DFT results

Formula  Symmetry  Case  Theory  Result
Na2AgSb  Cmcm  121Sb Mössbauer spectrum  r2SCAN+rVV10  Sb Mössbauer isomer shift with respect to InSb 0.92 mm/s; quadrupole coupling eQV_zz at the Sb site 3.62 mm/s; electric field gradient (EFG) V_zz at antimony nuclei -8.25 ×10²¹ V/m²; antimony electric field gradient (EFG) asymmetry parameter 0.81
Ba2Pd6ZnB  R-3m  -  r2SCAN  density of states at the Fermi level 0.31 per eV per atom
SmScSi  I4/mmm  -  r2SCAN  E_form -0.72 eV/atom
NbMo  Pm-3m  -  r2SCAN  unscreened Drude plasma energy 8.37 eV; ħω of the lowest plasmon 11.00 eV; −ε′/ε″ (633 nm) 0.17; solar energy absorption of an opaque layer 32 %; visible light transmittance of a 10 nm film 20 %; ⟨ε_2^inter⟩ (800–2500 nm) 31